DFT results

Within r2SCAN+rVV10, BaMgSnTe3 (space group P2_1/m) is found to have a zz component of the Ba electric-field-gradient tensor in its principal axis system of 3.09 ×10²¹ V/m², a Ba quadrupolar asymmetry parameter ηQ of 0.38, a Ba quadrupolar coupling magnitude of 17.6 MHz, a frequency of the uppermost Ba NQR line of 9.03 MHz, a zz component of the Mg electric-field-gradient tensor in its principal axis system of -0.69 ×10²¹ V/m² and a Mg quadrupolar asymmetry parameter ηQ of 0.74. Within HSE06, Mo3In (space group P4/mmm) is found to have a min. optical phonon freq. at Γ (imag. as negative) of 121.8 1/cm. Within HSE06, the (001) surface of Ag2ZnSnTe4 (space group I-4) (ending in half a plane of AgZn over 2 Te, from the bulk band edges) is found to have a surface electron affinity χ of 4.37 eV. Within r2SCAN, ordered Mg0.5Zn0.5F2 (space group Pnc2) is found to have an electron polaron coupling constant α of 3.47, a conduction-band polaron binding energy of 207 meV, an electron polaron effective mass of 1.1 m_0, a hole Fröhlich coupling constant of 9.18 and an effective LO phonon energy ħω_LO of 57 meV. MgTiGa2 (space group P4/mmm) was studied in MS2, where its ΔHf equals -0.35 eV atom⁻¹. CoIr3 (space group P-6m2) was studied in r2SCAN, where its number of electrons in occupied 3d states per Co atom equals 7.6, its EF-referenced center of mass of the occupied Co 3d partial DOS equals -2.87 eV, its number of electrons in occupied 5d states per Ir atom equals 7.9 and its EF-referenced center of mass of the occupied Ir 5d partial DOS equals -3.94 eV. Cc Ga2Se3(010)/R-3m Ba2NF(10-14) was studied in r2SCAN+rVV10 with HSE06 band edges, where its band offset VBM(film) − VBM(substrate) equals -0.31 eV and its band offset CBM(film) − CBM(substrate) equals -0.09 eV. Within r2SCAN+rVV10, a-As43S40Se17 (remark: a learned potential made the glass) is found to have an average Z*(As) of 1.76 e, an average Z*(S) of -1.40 e and an average Z*(Se) of -1.15 e. Sr6Te5Se (space group C2/m) was studied in r2SCAN+rVV10, where its ΔHf equals -2.09 eV atom⁻¹. RbK5Cl6 (space group C2/m) was studied in r2SCAN+rVV10, where its calculated smallest direct band-gap energy Eg,dir equals 5.75 eV. Within r2SCAN, Al5B2P5As2 (space group Imm2) is found to have an atomic volume of 18.5 Å^3/atom. Within SevenNet-0+D3(BJ) (machine-learned potential), BaGaSb (space group P3m1) (remark: doubtful: it relaxed to a cell whose proportions differ from the given one's by over 8%) is found to have a compression modulus of 34 GPa. NbSeS (space group R3m) (1/1 superlattice) was studied in HSE12, where its density of states within about 0.4 eV of the Fermi energy equals 0.582 states/eV per atom. The (110) surface of chalcopyrite ZnSnN2 (space group I-42d) (10.0 Å film) was studied in MVS, where its surface electron affinity χ equals 4.66 eV. Within r2SCAN, Na2NHSO3 (space group Pccn) is found to have a N–H nearest-neighbor distance of 1.02 Å, a S–O nearest-neighbor distance of 1.48 Å and a Na–O nearest-neighbor distance of 2.32 Å. Within MACE-MPA-0 (machine-learned potential), Ti8PbGe3 (space group Imm2) is found to have an atomic volume of 16.6 Å^3/atom.